Calculated properties

formula	space group	functional	result
Pd6GeSi2	P-6, no. 174	BEEF-vdW	cell volume 135.1 Å³; number of atoms in the cell 9
WIrO5	Amm2, no. 38	r2SCAN meta-GGA	cell volume (Z = 2) 183.5 Å³
Bi6Se4S2Te3	Cm, no. 8	r2SCAN+D3(BJ)	cell volume (Z = 2) 906.5 Å³
Al2YScN4	P4mm, no. 99	MACE-MPA-0+D3(BJ) (machine-learned potential)	cell volume 87.94 Å³; number of formula units Z 1
Zn3MgO4	Cmcm, no. 63	r2SCAN meta-GGA	cell volume 394.8 Å³; number of atoms in the cell 32
Fe2Co3Ga	P-3m1	r2SCAN meta-GGA	cell volume (Z = 1) 68.46 Å³; volume per atom 11.41 Å³
Zn3Mg5O8	R3m, no. 160	DFT (PBEsol)	cell volume (hexagonal axes, 48 atoms) 455.4 Å³; volume per atom 9.487 Å³
ZnHg2CdS4	Amm2, no. 38	Stillinger-Weber (force field)	cell volume 378.5 Å³; number of formula units Z 2
Rh7Zr4Si6	Im-3m, no. 229	r2SCAN meta-GGA	cell volume 518.8 Å³; number of formula units Z 2
CuPt2	I4/mmm, no. 139	TM	cell volume (Z = 2) 83.03 Å³
Cd4STe2Se	Pmm2, no. 25	r2SCAN meta-GGA	cell volume (8 atoms) 248.1 Å³; volume per atom 31.01 Å³
Be2PH	R-3m	r2SCAN meta-GGA	cell volume (hexagonal axes, 12 atoms) 145.0 Å³
ZnLiRbO2	I-4m2, no. 119	rMS-RPBEl	cell volume 150.6 Å³; number of formula units Z 2; volume per atom 15.06 Å³
NbO3CN	P21, no. 4	rev-vdW-DF2	cell volume (12 atoms) 180.0 Å³
cesium hexafluoroosmate(V)	R-3m, no. 166	DFT (PBEsol)	cell volume (hexagonal axes) 451.9 Å³; number of atoms in the cell 24
Al8Ge	I4/mmm, no. 139	r2SCAN meta-GGA	cell volume (Z = 2) 289.5 Å³
CsO3Cl	R3m, no. 160	DFT (PBEsol)	cell volume (hexagonal axes) 290.6 Å³; number of atoms in the cell 15
CdZnSiGeAs4	I-4	HSE06 hybrid DFT	cell volume 374.1 Å³; number of formula units Z 2
Ru2Ni4Al3Ge3	I4/mmm	HSE06 hybrid DFT	cell volume (24 atoms) 295.9 Å³; volume per atom 12.33 Å³
Ga2PtY2	C2/m, no. 12	r2SCAN+D3(BJ)	cell volume 420.3 Å³; number of formula units Z 4; volume per atom 21.02 Å³
SrBa2S3	P-3m1, no. 164	DFT (PBEsol)	cell volume (Z = 1) 179.8 Å³
TlP4F	P21/m, no. 11	r2SCAN+rVV10	cell volume 238.0 Å³; number of atoms in the cell 12
Tl2TeSe2	Imm2, no. 44	r2SCAN+rVV10	cell volume (Z = 2) 298.1 Å³
Eu3SnO	Pm-3m	r2SCAN meta-GGA	cell volume 125.4 Å³; number of atoms in the cell 5; volume per atom 25.08 Å³
spinel magnesium manganite	I41/amd, no. 141	revTPSS	cell volume (Z = 4) 305.8 Å³; volume per atom 10.92 Å³
Li2NiAlO4	P-1	r2SCAN+U	cell volume (Z = 1) 65.52 Å³
O'3-sodium nickelate	C2/m, no. 12	PBE+U	cell volume 82.27 Å³; number of atoms in the cell 8
C10H7BrClNO	P-1, no. 2	r2SCAN+rVV10	cell volume (42 atoms) 474.6 Å³
AsTe	Fm-3m, no. 225	TM	cell volume 198.2 Å³; number of formula units Z 4
BeSnPAs	Cc	PET-OMAD-S (machine-learned potential)	cell volume (Z = 4) 330.5 Å³
hafnium ditelluride	P-3m1, no. 164	r2SCAN+rVV10	cell volume (3 atoms) 92.45 Å³
CoNbTi2	P4/mmm, no. 123	r2SCAN meta-GGA	cell volume (Z = 1) 61.96 Å³